{"compound": "TiVGe2Si2", "space_group": "F222, orthorhombic", "method": "optB88-vdW", "volume of the conventional unit cell [Å³]": 355.8, "number of atoms in the cell": 24}
{"compound": "Y3AlN4", "space_group": "Cmmm, orthorhombic", "method": "CHGNet 0.3.0 (machine-learned potential)", "unit-cell volume [Å³]": 215.3, "number of atoms in the cell": 16}
{"compound": "Sr2Zn4In3Al", "space_group": "P-4m2", "method": "DFT (r2SCAN)", "unit cell volume (10 atoms) [Å³]": 230.2}
{"compound": "BaCaF4", "space_group": "P4/mmm, tetragonal", "method": "DFT (r2SCAN)", "unit-cell volume [Å³]": 98.90, "number of formula units Z": 1, "volume per atom [Å³]": 16.48}
{"compound": "CdMg3O4", "space_group": "Cmmm, orthorhombic", "method": "DFT (r2SCAN)", "conventional cell volume (16 atoms) [Å³]": 165.5, "volume per atom [Å³]": 10.34}
{"compound": "NiB", "space_group": "Cmcm", "method": "rev-vdW-DF2", "conventional cell volume [Å³]": 64.03, "number of formula units Z": 4}
{"compound": "Be3In", "space_group": "P-6m2, hexagonal", "method": "DFT (PBEsol)", "cell volume (Z = 1) [Å³]": 52.95}
{"compound": "HfZrNb3CN4", "space_group": "Imm2", "method": "DFT (PBE)", "unit cell volume [Å³]": 227.6, "number of formula units Z": 2}